{"compound": "CuGa2AsSe2", "space_group": "Cmc21", "method": "r²SCAN", "unit cell volume [Å³]": 539.6, "number of formula units Z": 4, "volume per atom [Å³]": 22.48}
{"compound": "CsGeIBr2", "space_group": "P212121, no. 19", "method": "r2SCAN+rVV10", "unit cell volume (20 atoms) [Å³]": 722.0}
{"compound": "GeC2N4", "space_group": "Pn-3m", "method": "WC", "unit cell volume [Å³]": 335.5, "number of atoms in the cell": 14}
{"compound": "TiPtTe4", "space_group": "P-3m1", "method": "r2SCAN+D3(BJ)", "unit cell volume [Å³]": 317.7, "number of formula units Z": 2, "volume per atom [Å³]": 26.47}